DFT results

PTeO4F (P4/n)
functional: r2SCAN+rVV10
cell volume V: 191.7 Å³
number of atoms in the cell: 14

RuCrZrV (P4mm)
functional: MACE-MPA-0 (machine-learned potential)
cell volume V (4 atoms): 59.74 Å³

Zr2BeP2 (P63/mmc)
functional: r²SCAN
unit cell volume: 155.8 Å³
number of formula units Z: 2

AgTl2BrCl2 (P1)
functional: r²SCAN
unit cell volume (18 atoms): 504.0 Å³

Rh2Y3Ge (Immm)
functional: r²SCAN
unit-cell volume (12 atoms): 257.8 Å³

Cu2LiAu (P4/mmm)
functional: HISS
cell volume (Z = 1): 53.97 Å³
volume per atom: 13.49 Å³

NiBaP (P-6m2)
functional: r²SCAN
unit cell volume: 66.09 Å³
number of atoms in the cell: 3

PbHfO3 (lead hafnate) (Ima2)
functional: r²SCAN
cell volume: 283.6 Å³
number of atoms in the cell: 20

Hg3SI (Pm-3m)
functional: r²SCAN
unit-cell volume (5 atoms): 150.8 Å³
volume per atom: 30.16 Å³

GaPd4Fe2Sb (R-3m)
functional: r²SCAN
unit cell volume (hexagonal axes): 363.8 Å³
number of atoms in the cell: 24

PInO3 (Cmc2_1)
functional: GGA-PBEsol
volume of the unit cell (20 atoms): 269.0 Å³
volume per atom: 13.45 Å³

Mg2ScLaLi2Sb4 (P-3m1)
functional: r²SCAN
cell volume (Z = 1): 266.8 Å³

Pb2Au2LiNaTe4 (P2)
functional: r²SCAN
volume of the unit cell: 310.5 Å³
number of formula units Z: 1

MgHf3Mo (C2/m)
functional: r²SCAN
volume of the conventional unit cell: 1664 Å³
number of atoms in the cell: 80
volume per atom: 20.80 Å³

Cs3RhCl2F4 (I4/m)
functional: r2SCAN+rVV10
unit cell volume (20 atoms): 494.8 Å³
volume per atom: 24.74 Å³

HfCa2O4 (I4/mmm)
functional: r²SCAN
unit-cell volume: 197.9 Å³
number of atoms in the cell: 14
volume per atom: 14.14 Å³

ordered In0.75Al0.25As (R3m)
functional: HSE
conventional cell volume (hexagonal axes): 648.8 Å³
number of atoms in the cell: 24

Ni2Cu2IrTa (Imm2)
functional: SevenNet-l3i5 (machine-learned potential)
unit cell volume (12 atoms): 150.4 Å³

PdRuSc2 (Fm-3m)
functional: PET-OMat-S (machine-learned potential)
volume of the conventional unit cell: 276.0 Å³
number of atoms in the cell: 16

inverse Heusler CoMn2Si
functional: OFR2
remark: doubtful
unit cell volume (16 atoms): 171.8 Å³

MgGeO3 (magnesium metagermanate) (C2/m)
functional: rigid-ion Morse (force field)
volume of the unit cell (Z = 4): 214.1 Å³

TmTl8 (I4/mmm)
functional: r²SCAN
unit cell volume (18 atoms): 511.7 Å³
volume per atom: 28.43 Å³

Ti2Se3 (R-3)
functional: r²SCAN
unit cell volume (hexagonal axes): 615.9 Å³
number of formula units Z: 6

VTa2MoO8 (Cm)
functional: r²SCAN
volume of the conventional unit cell: 313.3 Å³
number of formula units Z: 2

Ag4SrAsSb (R3m)
functional: PET-OMAD-S (machine-learned potential)
unit cell volume (hexagonal axes): 446.0 Å³
number of formula units Z: 3
volume per atom: 21.24 Å³

SbTeSe4 (C2)
functional: r2SCAN+D3(BJ)
conventional cell volume (48 atoms): 1291 Å³
volume per atom: 26.89 Å³

Mg2Li2TeO6 (C2/m)
functional: r²SCAN
conventional cell volume: 229.2 Å³
number of formula units Z: 2
volume per atom: 10.42 Å³

hexagonal holmium manganite (P6_3cm)
functional: HSE06+D3
conventional cell volume: 358.5 Å³
number of atoms in the cell: 30

SnTlKTe2 (C2/m)
functional: r2SCAN+rVV10
volume of the conventional unit cell (Z = 4): 749.8 Å³
volume per atom: 37.49 Å³

zinc-blende gallium nitride (F-43m)
functional: SevenNet-0 (machine-learned potential)
cell volume (8 atoms): 93.93 Å³
volume per atom: 11.74 Å³

Al4InNAs4 (R3m)
functional: PET-OMat-S (machine-learned potential)
cell volume V (hexagonal axes, Z = 3): 654.6 Å³

Al9Fe8V13 (R3m)
functional: GGA-PBE
unit cell volume (hexagonal axes): 1171 Å³
number of formula units Z: 3
volume per atom: 13.01 Å³